Formula & Space group & Case & Functional & Remark & Result \\
\hline
CdN3O6Tl & R3, #146 & Cd self-interstitial (Cd(i)) & HSE06 & further charges may be stable & transition level above valence band (+2/+1) 2.14 eV; transition level below conduction band (+2/+1) 1.72 eV; transition level above valence band (+1/0) 2.91 eV \\
Hf16.67Si16.67O66.67 glass & - & Nb incorporated on the Hf site (Nb(Hf)), avg. over sites & r²SCAN & the same calculation in HSE06 failed its lab check; a learned potential made the glass & transition level above valence band (+1/0) 3.13 eV; transition level above valence band (0/-1) 4.02 eV \\
Ba2GeO4 (dibarium germanate) & P2_1/c, #14 & Sb incorporated on the Ge sublattice (Sb(Ge)) & HSE06 & - & transition level above valence band (+1/-1) 3.49 eV; transition level below conduction band (+1/-1) 2.34 eV; transition level above valence band (-1/-2) 5.24 eV; transition level below conduction band (-1/-2) 0.59 eV; transition level above valence band (-2/-3) 5.46 eV; transition level below conduction band (-2/-3) 0.36 eV \\
3C-carborundum & F-43m, #216 & H-C pair (H(i)–C(Si)) & HSE06 & - & transition level above valence band (+1/0) 1.48 eV; transition level below conduction band (+1/0) 0.75 eV \\
AgLa3Se7Si & P6_3, #173 & Al incorporated on the Si sublattice (Al(Si)) & HSE06 & further charges may be stable & transition level above valence band (+1/-1) 0.17 eV; transition level below conduction band (+1/-1) 2.19 eV \\
SrZrF6 (strontium hexafluorozirconate) & Cmme, #67 & Li incorporated on the Sr sublattice (Li(Sr)) & r2SCAN with HSE06 band edges & - & transition level above valence band (+1/0) 0.79 eV; transition level below conduction band (+1/0) 7.93 eV; transition level above valence band (0/-1) 0.98 eV; transition level below conduction band (0/-1) 7.74 eV \\
ordered Hf0.5Zr0.5O2 & Pc, #7 & Y-W pair (Y(Zr)–W(Hf)), ordered alloy & HSE06 & some electrons of W_Hf–Y_Zr(-4) may be the host's own & transition level above valence band (-3/-4) 5.18 eV; transition level below conduction band (-3/-4) 0.41 eV \\
Cd2O3Zn & Imm2, #44 & F incorporated on the O sublattice (F(O)), 4d site at (0, 0.15, 0.78) & HSE06 & further charges may be stable & transition level above valence band (+1/0) 1.25 eV; transition level below conduction band (+1/0) 0.01 eV \\
Pd3P2S8 (palladium thiophosphate) & P-3m1, #164 & Br incorporated on the S sublattice (Br(S)), 2d site at (1/3, 2/3, 0.6) & r2SCAN+rVV10 with HSE06 band edges & further charges may be stable & transition level above valence band (+1/-1) 1.88 eV; transition level below conduction band (+1/-1) 0.72 eV \\
Sr2GeSe4 & Ama2 & Li on Sr's site, site 4b at 0.25 0.19 0.45 & DD-RSH-CAM & further charges may be stable & transition level above valence band (+1/0) 0.51 eV; transition level below conduction band (+1/0) 2.78 eV; transition level above valence band (0/-1) 0.64 eV; transition level below conduction band (0/-1) 2.65 eV \\
β-gallium sesquioxide & C2/m, #12 & Zn-Be pair (Zn(Ga)–Be(Ga)) & PBE0 & - & transition level above valence band (0/-1) 1.80 eV; transition level above valence band (-1/-2) 2.22 eV \\
Ge33.33O66.67 glass & - & Mo incorporated on the Ge site (Mo(Ge)), avg. over sites & r²SCAN & the same calculation in HSE06 failed its lab check; a learned potential made the glass & transition level above valence band (+2/+1) 1.35 eV; transition level above valence band (+1/0) 2.87 eV; transition level above valence band (0/-1) 3.93 eV \\
BeCd2O3 & Cmc2_1, #36 & Li incorporated on the Be sublattice (Li(Be)) & r2SCAN with HSE06 band edges & - & transition level above valence band (0/-1) 0.70 eV; transition level below conduction band (0/-1) 1.44 eV \\
CuNbO3 & P2_1/c, #14 & Nb-on-Cu antisite defect (Nb(Cu)) & DD-RSH-CAM & - & transition level above valence band (+4/+2) 2.00 eV; transition level below conduction band (+4/+2) 0.38 eV \\
Cd2HgS3 & Cmc2_1, #36 & Li incorporated on the Cd sublattice (Li(Cd)) & r2SCAN+rVV10 with HSE06 band edges & - & transition level above valence band (+1/-1) 0.20 eV; transition level below conduction band (+1/-1) 1.41 eV \\
sapphire (aluminum(III) oxide) & - & H-Zn pair (H(i)–Zn(Al)) & PBE0 & - & transition level above valence band (+2/+1) 0.75 eV; transition level above valence band (+1/0) 0.93 eV; transition level above valence band (0/-2) 6.42 eV \\